{"compound": "Ti6C", "space_group": "P-31m, No. 162", "system": "on the lattice of Hf6C", "method": "DFT-r2SCAN", "density of states N(E) averaged over approximately EF ± 0.2 eV [states/eV per atom]": 0.959}
{"compound": "BaMnGa2Ge", "space_group": "P4/mmm, No. 123", "method": "DFT-r2SCAN", "net magnetic moment μ [μB/atom]": 0.00}
{"compound": "high-temperature yttrium tetrahydroborate", "system": "magnesium dopant on an yttrium site (Mg_Y)", "method": "DD-RSH-CAM", "E(-/+) - E_VBM [eV]": 4.75, "E_CBM - E(-/+) [eV]": 3.41}
{"compound": "VCo5Ga6", "space_group": "Immm, No. 71", "system": "+3% biaxial strain in the (010) plane, other dimensions held", "method": "DFT-r2SCAN", "net magnetic moment μ [μB/atom]": 0.41}
{"compound": "In8AlGaAs10", "space_group": "Cm, No. 8", "system": "+2% uniaxial strain along [010]", "method": "DFT-r2SCAN", "volume [Å^3/atom]": 27.5}
{"compound": "Ba3PtN", "space_group": "Cmcm", "method": "DFT-r2SCAN", "crystal density [g cm⁻³]": 6.58, "decomposition energy (negative if stable) [meV/atom]": 172, "cohesive energy of the solid [eV/atom]": 3.86, "electronic DOS g(EF) [per eV per atom]": 0.54}
{"compound": "Ba2InGaO5", "space_group": "Imma", "system": "Ga on In's site", "method": "r2SCAN with HSE06 band edges", "ZPL (e⁻ capture at q = +1) [eV]": 2.63, "relaxation energy for electron capture in charge state +1 [eV]": 1.02, "avg. phonon energy (e⁻ capture at q = +1) [meV]": 47, "HR factor S, lower limit (e⁻ capture, charge state +1)": 21.8, "configuration-coordinate crossing-point barrier for electron capture by the +1 charge state [eV]": 0.63, "emission peak energy for radiative electron capture in charge state +1 [eV]": 1.61}
{"compound": "Sr2AlVO6", "space_group": "Fm-3m", "method": "DFT-HSE06", "high-frequency dielectric constant ε∞": 4.96, "refractive index": 2.23, "birefringence": 0.000, "below-gap reflectance": 0.144, "high-frequency polarizability α∞ [Å³ per formula unit]": 14.8}
{"compound": "La3N2", "space_group": "R-3m, No. 166", "method": "r2SCAN+rVV10", "ħω_p (intraband, unscreened) [eV]": 3.25, "minimum Drude plasma frequency over polarization directions [eV]": 2.54, "lowest plasmon energy [eV]": 11.85, "quasi-static Q_LSPR (−ε1/ε2) at 633 nm": 0.09, "solar absorptivity of the opaque material [%]": 56, "daylight transmittance of a 10 nm film [%]": 63}
{"compound": "KLiIn2Se4", "space_group": "I-4, No. 82", "method": "DFT-r2SCAN", "lowest optical phonon frequency at Γ (imaginary shown as negative) [cm-1]": 52.51, "mean electronic dielectric constant ε∞": 5.114, "n_avg (long-wavelength limit, mean over directions)": 2.261}
{"compound": "Sc3Cu2", "space_group": "P4/mbm, No. 127", "method": "DFT-r2SCAN", "CIELAB lightness L*": 77, "colour parameter a*": 4, "CIE 1976 b* coordinate": 20, "CIE 1976 a,b chroma": 20}
{"compound": "perovskite barium zirconium trisulfide", "system": "lanthanum dopant on a barium site (La_Ba), in the growth that favours it most", "method": "r2SCAN+rVV10 with HSE06 band edges", "formation energy (charge +1, Fermi level at VBM) [eV]": -1.81, "formation energy (charge 0, Fermi level at VBM) [eV]": -0.01}
{"compound": "SrCO2", "space_group": "Imm2, No. 44", "method": "DFT-r2SCAN", "ΔEf [eV/atom]": -1.86}
{"compound": "Fe4Ni7Pt", "space_group": "P-1", "method": "DFT-r2SCAN", "partial DOS of Fe 3d states at EF per eV and Fe atom": 0.70, "partial DOS of Ni 3d states at EF per eV and Ni atom": 0.60, "partial DOS of Pt 5d states at EF per eV and Pt atom": 0.49}
{"compound": "HgBiAs", "space_group": "Cmcm", "method": "r2SCAN+rVV10", "intraband plasma frequency [eV]": 5.68, "Fermi velocity vF (rms) [×10⁵ m/s]": 10.4, "figure of merit ρ0λ [×10⁻¹⁶ Ω m²]": 17.3, "lowest plasma frequency ωp [eV]": 3.28, "largest intraband plasma frequency [eV]": 6.82, "figure of merit ρλ along the optimal transport axis [×10⁻¹⁶ Ω m²]": 12.0}
{"compound": "Ca3Al2As4", "space_group": "C2/c, No. 15", "system": "aluminum-on-arsenic antisite defect (Al_As), site 8f at 0.11 0.33 0.48, in the growth that favours it most", "method": "r2SCAN with HSE06 band edges", "formation energy ΔEf with the Fermi level at the center of the bandgap [eV]": 2.13}
{"compound": "UPd2Ge2", "space_group": "I4/mmm, No. 139", "system": "(100) slab, 4.1 Å film", "method": "DFT-PBEsol", "remark": "not the ground state", "E_vac − EF [eV]": 4.43}
{"compound": "1L-PtTe2/1L-PtSSe", "method": "r2SCAN+rVV10", "Eb [meV Å⁻²]": 14.6, "interlayer spacing [Å]": 3.62, "interface dipole energy [eV]": -0.0537}
{"compound": "Zr2N", "space_group": "I41/amd", "method": "DFT-r2SCAN", "calculated bandgap [eV]": 0.00}
{"compound": "Hf3Nb gate electrode on a-HfO2", "method": "DFT-r2SCAN", "remark": "a learned potential made the glass; this method failed a lab check: effective work function on HfO₂", "metal gate effective work function [eV]": 3.572}
{"compound": "VAu2 on diamond(111)", "method": "DFT-r2SCAN", "areal energy density of the interface [J m-2]": 2.60}
{"compound": "AgAuF4 (silver tetrafluoroaurate)", "space_group": "Pmmm, No. 47", "system": "1 + 1 superlattice", "method": "SCAN+rVV10", "remark": "doubtful: it includes the strain energy of another functional's geometry", "ΔEf [eV/atom]": -1.07}
{"compound": "Au3NbTe4", "space_group": "P-43m", "method": "revTPSS", "calculated bandgap [eV]": 1.08}
{"compound": "Cu2ZnSiTeS3", "space_group": "Cm, No. 8", "method": "DFT-r2SCAN", "highest electromechanical coupling k² in the thickness-shear mode [%]": 0.2, "highest e31,f under substrate clamping [C m⁻²]": 0.08, "max. energy harvesting FoM [GPa]": 0.1}
{"compound": "SnTa3S6", "space_group": "P6_3/mcm, No. 193", "method": "HSE06 with spin–orbit coupling", "undoped electrical conductivity over relaxation time at room temperature [×10¹⁸ per Ω m s]": 130, "undoped electrical conductivity over relaxation time at 600 K [×10¹⁸ per Ω m s]": 130, "undoped electrical conductivity over relaxation time at 900 K [×10¹⁸ per Ω m s]": 130}
{"compound": "K5ScO4", "space_group": "Pmmn, No. 59", "method": "DFT-r2SCAN", "vibrational contribution to the free energy at 50 K [meV/atom]": 41, "vibrational contribution to the free energy at 100 K [meV/atom]": 38, "vibrational contribution to the free energy at 200 K [meV/atom]": 22, "vibrational contribution to the free energy at 298 K [meV/atom]": -4, "vibrational contribution to the free energy at 600 K [meV/atom]": -125, "vibrational contribution to the free energy at 1000 K [meV/atom]": -343}
{"compound": "Rb4IO6", "space_group": "R-3c, No. 167", "method": "DFT-r2SCAN", "DOS at EF [per eV per atom]": 0.59}
{"compound": "L12 Fe3Ga", "system": "+1.5% shear strain between [001] and [110]", "method": "PBEsol+DMFT", "maximum dynamically screened moment of a d shell in the paramagnetic state [μ_B]": 1.790, "maximum instantaneous local moment of a d shell [μ_B]": 2.329}
{"compound": "Sc2NiCu", "space_group": "P4/mmm", "method": "DFT-r2SCAN", "imaginary part of the interband dielectric function at 0.5 eV": 34, "imaginary part of the interband dielectric function at 0.75 eV": 16, "imaginary part of the interband dielectric function at 1 eV": 12, "imaginary part of the interband dielectric function at 1.25 eV": 8.7, "imaginary part of the interband dielectric function at 1.5 eV": 5.4, "imaginary part of the interband dielectric function at 2 eV": 7.3}
{"compound": "AgSe2O5", "space_group": "C2/c, No. 15", "method": "r2SCAN+rVV10", "bulk modulus B [GPa]": 27}
{"compound": "CrCo6Ga5", "space_group": "Cmmm, No. 65", "method": "DFT-r2SCAN", "largest sphere-integrated spin magnetisation [μ_B]": 2.28}
{"compound": "Ti2NbC2", "space_group": "C2/c, No. 15", "method": "DFT-r2SCAN", "bulk modulus B [GPa]": 194}